1. C1 Cu1 Ni3 [Pm-3m]: r²SCAN reflectivity at 450 nm 43 %, reflectivity at 550 nm 59 %, reflectivity at 633 nm 53 %, reflectivity at 650 nm 51 %
2. Fe2 Gd2 I1 [P6_3/mmc]: r²SCAN Fermi-level DOS projected onto Gd 5d orbitals (per eV per Gd atom) 0.55, Fermi-level DOS projected onto Gd 4f orbitals (per eV per Gd atom) 0.013, Fermi-level DOS projected onto Fe 3d orbitals (per eV per Fe atom) 0.84, Fermi-level DOS projected onto I 5p orbitals (per eV per I atom) 0.048
3. chlorine (Cl) [P2_1/c]: LDA frequency of the lowest Γ-point optical mode (negative values denote imaginary frequencies) 54.36 cm^-1
4. C2H12Br4HgN2O [P2_1/m]: r2SCAN+rVV10 2p-projected electron count per N site in the occupied bands 3.9, normalized first moment of the occupied N 2p projected density of states about the VBM -8.00 eV, 1s-projected electron count per H site in the occupied bands 0.5, normalized first moment of the occupied H 1s projected density of states about the VBM -6.69 eV, 5d-projected electron count per Hg site in the occupied bands 10, normalized first moment of the occupied Hg 5d projected density of states about the VBM -5.31 eV
5. ZrFe2B2 [I4/mmm]: r²SCAN bare conduction-electron plasma energy Ep 4.39 eV, lowest bare plasma energy over all polarisations 3.89 eV, lowest plasmon energy 20.23 eV, localized surface plasmon resonance quality factor −ε1/ε2 at 633 nm 0.11, solar absorptance of an opaque sample 40 %, fraction of daylight transmitted by a 10-nm-thick film 24 %
6. SrSn2Se4 [Fdd2], on the r2SCAN+rVV10 structure: TASK (remark: it relaxed far from the starting structure) computed band-gap energy 1.94 eV
7. Th3P4-type Nd3Te4: HSE06, corrected for spin-orbit coupling formation energy from the elements -1.66 eV/atom
8. Li1 O6 Ra2 Ru1 [Fm-3m]: HSE06 computed direct band gap 0.45 eV